{"compound": "Au2LiMg", "space_group": "Cmmm", "method": "HSE03", "unit cell volume [Å³]": 131.0, "number of formula units Z": 2, "volume per atom [Å³]": 16.38}
{"compound": "Ca2CuO3", "space_group": "Immm", "method": "revTPSS", "cell volume (12 atoms) [Å³]": 149.5, "volume per atom [Å³]": 12.46}
{"compound": "GaGdIr3Y", "space_group": "R3m", "method": "PBE", "volume of the unit cell (hexagonal axes) [Å³]": 328.7, "number of atoms in the cell": 18}
{"compound": "Cs2LaN4Re", "space_group": "Pmn2_1", "method": "r²SCAN", "volume of the unit cell [Å³]": 730.9, "number of formula units Z": 4}
{"compound": "WC-type NTa", "method": "r²SCAN", "unit cell volume (2 atoms) [Å³]": 21.54, "volume per atom [Å³]": 10.77}
{"compound": "C6In4Ti9", "space_group": "P6_3/mmc", "method": "r²SCAN", "conventional cell volume (Z = 2) [Å³]": 531.2}
{"compound": "CuMg20MnO24", "space_group": "P2/m", "method": "r2SCAN+U", "cell volume [Å³]": 442.1, "number of atoms in the cell": 46}
{"compound": "CeMo3(BO3)4", "space_group": "R32", "method": "r2SCAN+U", "unit cell volume (hexagonal axes, 60 atoms) [Å³]": 675.6, "volume per atom [Å³]": 11.26}
{"compound": "GeMg2O6Sn", "space_group": "R3", "method": "MACE-MPA-0 (machine-learned potential)", "unit cell volume (hexagonal axes) [Å³]": 327.1, "number of formula units Z": 3}
{"compound": "Pb4Se5Tl", "space_group": "I4/mmm", "method": "r²SCAN", "cell volume (20 atoms) [Å³]": 582.8}
{"compound": "Ta2WSiC4", "space_group": "P3m1", "method": "HSE06", "unit cell volume [Å³]": 102.0, "number of formula units Z": 1, "volume per atom [Å³]": 12.74}
{"compound": "CrGa2", "space_group": "P6/mmm", "method": "LDA", "cell volume V [Å³]": 42.35, "number of formula units Z": 1, "volume per atom [Å³]": 14.12}